crystal  symmetry  method  calculated bandgap Eg for a single spin orientation [eV]
KPu2O7  Cmmm  hybrid DFT (HSE06)  3.21
K₄LiPa₃S₈  No. 166  hybrid DFT (HSE06)  3.47
Ni₂GaO₄  No. 227  hybrid DFT (HSE06)  4.96
AmTaN₃  No. 62  hybrid DFT (HSE06)  1.85
CuMn₄InSe₈  No. 216  hybrid DFT (HSE06)  1.10
Sr₆Ni₂RuO₁₂  No. 12  hybrid DFT (HSE06)  2.85
Tl₃U₃NpS₈  No. 166  hybrid DFT (HSE06)  2.96